We ran r²SCAN+U+rVV10 shifted to the HSE06 gap on Cl4 Cs1 Ni1 Rb1 (space group #11) and found that its direct absorption onset at α = 1 μm⁻¹ is 4.09 eV, its calculated optical absorption onset relative to Eg is 0.18 eV, its direct absorption onset at α = 10 μm⁻¹ is 4.79 eV, its direct absorption coefficient at 589 nm is 0.00 per μm and its ideal solar cell efficiency for a 0.5 μm thick absorber with direct absorption only is 0.0 %.
We ran r²SCAN shifted to the HSE06 gap on Ga1 K1 Np1 O5 (space group #15) and found that its direct absorption onset at α = 1 μm⁻¹ is 4.30 eV, its calculated optical absorption onset relative to Eg is 0.70 eV, its direct absorption onset at α = 10 μm⁻¹ is 4.49 eV, its direct absorption coefficient at 589 nm is 0.00 per μm and its ideal solar cell efficiency for a 0.5 μm thick absorber with direct absorption only is 0.0 %.
When Na1 P2 S6 Sc1 (space group #43) is calculated with r²SCAN shifted to the HSE06 gap, the direct absorption onset at α = 1 μm⁻¹ is 3.82 eV, the calculated optical absorption onset relative to Eg is 0.06 eV, the direct absorption onset at α = 10 μm⁻¹ is 3.88 eV, the direct absorption coefficient at 589 nm is 0.00 per μm and the ideal solar cell efficiency for a 0.5 μm thick absorber with direct absorption only is 0.2 %.
When F4 Tl3 (space group #166) is calculated with r²SCAN shifted to the HSE06 gap, the direct absorption onset at α = 1 μm⁻¹ is 3.87 eV, the calculated optical absorption onset relative to Eg is 0.07 eV, the direct absorption onset at α = 10 μm⁻¹ is 4.00 eV, the direct absorption coefficient at 589 nm is 0.00 per μm and the ideal solar cell efficiency for a 0.5 μm thick absorber with direct absorption only is 0.1 %.
We ran r²SCAN+U shifted to the HSE06 gap on mullite-type PrMn2O5 (remark: 4f levels left out) and found that its direct absorption onset at α = 1 μm⁻¹ is 3.35 eV, its calculated optical absorption onset relative to Eg is 0.23 eV, its direct absorption onset at α = 10 μm⁻¹ is 3.72 eV, its direct absorption coefficient at 589 nm is 0.00 per μm and its ideal solar cell efficiency for a 0.5 μm thick absorber with direct absorption only is 2.2 %.
When Ca2 Na2 Np1 O6 (space group #12) is calculated with r²SCAN shifted to the HSE06 gap, the direct absorption onset at α = 1 μm⁻¹ is 5.25 eV, the calculated optical absorption onset relative to Eg is 1.05 eV, the direct absorption onset at α = 10 μm⁻¹ is 5.40 eV, the direct absorption coefficient at 589 nm is 0.00 per μm and the ideal solar cell efficiency for a 0.5 μm thick absorber with direct absorption only is 0.0 %.